Simulation summary

* InZnAsTe (R3m), hole transport: HSE06 with spin–orbit coupling S (600 K, doping 1e+18 cm⁻³) 548 μV/K, S (600 K, doping 1e+19 cm⁻³) 351 μV/K, S (600 K, doping 1e+20 cm⁻³) 170 μV/K, S (600 K, doping 1e+21 cm⁻³) 61 μV/K
* Ga4AgPd3Ba2 (P-4m2): r²SCAN Im ε_inter at ħω = 3 eV 5.5, Im ε_inter at ħω = 5 eV 4.6
* MgBr2 (P-3m1), at 300 K: r2SCAN+rVV10 wavenumber below which vibrational modes carry 50% of the heat current 58 1/cm, wavenumber below which vibrational modes carry 90% of the heat current 115 1/cm
* BaP4Te2 (Pnma), O on P's site, site 4c at 0.1 0.25 0.67, in the growth that favours it most: r2SCAN+rVV10 with HSE06 band edges (remark: further charges may be stable) defect formation energy at mid-gap 2.03 eV
* Sn3Zr2S5Se5 (Cm), two-dimensional crystal, number of layers: 1: r2SCAN+D3(BJ) energy of cleavage 0.30 J/m^2
* Y6CSe3S2 (C2/m): r²SCAN real part of the dielectric constant at a wavelength of 633 nm -1.5, imaginary part of the dielectric function at 633 nm 4.0
* AlGa3Pt4Ca2 (P-4m2): r²SCAN Im ε_inter at ħω = 3 eV 6.4, Im ε_inter at ħω = 5 eV 5.9
* HgCd2S3 (Cc): r2SCAN+rVV10 elastic constant C44 13.0 GPa, elastic constant C55 13.0 GPa, elastic constant C66 18.1 GPa, elastic constant C15 7.1 GPa, elastic constant C25 -7.3 GPa, elastic constant C35 -0.1 GPa
* Mg4TeSe3 (P-43m): r2SCAN+rVV10 magnetization M 0.00 μB per atom
* Ca2Rh2ZnAl (Ibam): r²SCAN Vzz at the Ca nucleus 0.83 ×10²¹ V/m², asymmetry parameter of the electric field gradient at Ca 0.20, unsigned quadrupole coupling constant (QCC) of Ca 0.815 MHz, highest zero-field quadrupole resonance frequency of the Ca nuclei 0.174 MHz, Vzz at the Rh nucleus 2.15 ×10²¹ V/m², asymmetry parameter of the electric field gradient at Rh 0.76
* BaSb2O4 (R-3m): HSE06+D3 atomic volume 19.6 Å³/atom
* InScSe2 (R-3m): r2SCAN with independent particles and HSE06's gap, where absorption reaches 1 per μm (remark: by direct transitions alone, 1.48 eV above the indirect gap) E(α = 1 μm⁻¹) 2.02 eV
* Na2Cu2TeO6 (C2/m): r²SCAN specific heat at constant volume at 298 K 0.541 J/g·K
* LaMnNiGe2 (I-4m2): r²SCAN Vzz at the Ge nucleus 10.2 ×10²¹ V/m², asymmetry parameter of the electric field gradient at Ge 0.59, unsigned quadrupole coupling constant (QCC) of Ge 48.3 MHz, highest zero-field quadrupole resonance frequency of the Ge nuclei 7.82 MHz
* TlRb2TeS (P21/m): r2SCAN+rVV10 optical absorption per unit volume of a small spherical particle in water between 400 and 700 nm 7.9 μm²/μm³, optical absorption per unit volume of a small spherical particle in water between 700 and 1350 nm 13 μm²/μm³
* Pb2Cs2Te2Se (C2/m): r2SCAN+rVV10 shifted to the HSE06 gap principal index of refraction at λ = 589 nm with vibration direction 45° from c 2.80, refractive index at 589 nm for light polarized at 13° to a 3.03, refractive index along the b axis at 589 nm 4.18
* Pt(001) on top of Nb2O5(110) (B-type pentoxide structure): r2SCAN+rVV10 film–substrate separation 2.10 angstrom
* Y(0001)/single-layer BiOI junction: r2SCAN+rVV10 (remark: the sheet didn't stay whole) unrelaxed work of separation W_sep 1.34 J/m^2, vertical separation dz at the interface 2.63 angstrom, work function Φ of the contact 3.42 eV, VL shift on addition of the two-dimensional layer 0.702 eV
* MoMg3N4 (Pmn21), at T = 600 K: r²SCAN percentage ratio of third-order to harmonic forces under classical thermal sampling 21, percent of heat-carrying phonon scattering due to four-phonon processes 6, off-diagonal contribution to lattice thermal conductivity in percent 3
* Zn6Au2Ag (C2/m): r²SCAN mean Bader charge on silver atoms -0.12 e, mean Bader charge on gold atoms -0.86 e, mean Bader charge on zinc atoms 0.31 e
* (100)-oriented CuCa2 surface (Pnma), outermost layer Cu, subsurface 2 Ca: r2SCAN+rVV10 γ_surf 0.72 J/m^2
* Ni3Fe (I4/mmm), silicon dissolved at low concentration: r²SCAN (remark: it replaces Fe; with a chemical potential of -0.24 eV for the replaced atom) solution energy relative to the elemental solute -1.13 eV
* C6H8N2O6 (P-1): HSE06 calculated bandgap 4.22 eV
* (010)-oriented Ni2P2O7 surface (C2/m), outermost layer Ni, subsurface 2 O: r2SCAN+U site-projected magnetic moment of the outermost Ni atoms 1.64 Bohr magnetons